DFT results

[BEEF-vdW] TaVMo2 (space group C2/m): volume of the conventional unit cell = 127.0 Å³, number of atoms in the cell = 8